First-principles data

When triclinic Nb2Sb3O8(BO3) in P-1 is calculated with DFT-HSE06, the calculated Eg is 3.47 eV. We ran HSE06@PBE on CdZnTe2 in R3m and found that its calculated Eg is 1.53 eV. When monoclinic K2CuAuBr6 in P21 is calculated with DFT-HSE06, the calculated Eg is 0.90 eV. We ran r²SCAN+rVV10 on KMo6S6 in P-6 and found that its calculated Eg is 0.00 eV. We ran DFT-HSE06 on tetragonal MgH2 in I41/amd and found that its calculated Eg is 4.61 eV. We ran DFT-PBEsol on Ta2HfC3 in I4/mmm and found that its calculated Eg is 0.00 eV. When monoclinic P2S8 in Cc is calculated with r²SCAN+D4, the calculated Eg is 1.77 eV. When cubic PbAsO3 in Fm-3m is calculated with HSE06@PBE, the calculated Eg is 1.19 eV. When orthorhombic Ra2TiPoO6 in Imm2 is calculated with DD-r²SCANH with spin-orbit coupling, the calculated Eg is 3.73 eV. When Na2AuAs in Cmcm is calculated with DFT-HSE06, the calculated Eg is 0.69 eV. We ran DFT-HSE06 on tetragonal LiTlO2 in I41/amd and found that its calculated Eg is 1.25 eV. When rhombohedral Nb2CuZn3 in R-3m is calculated with DFT-r2SCAN, the calculated Eg is 0.00 eV. We ran DFT-r2SCAN on Li2PdP in R3m and found that its calculated Eg is 0.00 eV. When orthorhombic HfPdSi in Pnma is calculated with DFT (LDA), the calculated Eg is 0.00 eV. We ran DFT-HSE06 on trigonal CaCd2As2 in P-3m1 and found that its calculated Eg is 1.02 eV. When trigonal YAlN2 in P3m1 is calculated with DFT-PBEsol, the calculated Eg is 1.77 eV. When hexagonal BP in P63/mmc is calculated with DFT-HSE06, the calculated Eg is 0.00 eV. In the lab, BP (F-43m) shows a band gap of 2.0 eV (298 K). When monoclinic Ba2CePaO6 in C2/m is calculated with DFT-HSE06, the calculated Eg is 2.94 eV. When ThS2 in Fm-3m is calculated with DFT-r2SCAN, the calculated Eg is 2.93 eV. When monoclinic Rb3MnO3 in C2/m is calculated with DFT-r2SCAN, the calculated Eg is 0.90 eV. We ran HSE06 with spin-orbit coupling on monoclinic TlLuMg3S5 in P21/m and found that its calculated Eg is 2.27 eV. When SrFI in P4/nmm (on the lattice of BaFI) is calculated with DFT (LDA), the calculated Eg is 3.94 eV. When monoclinic LiCuO2 in C2/m is calculated with HSEsol, the calculated Eg is 2.39 eV. We ran r²SCAN+rVV10 on monoclinic Ti5Sn2S12 in P2/m and found that its calculated Eg is 0.33 eV.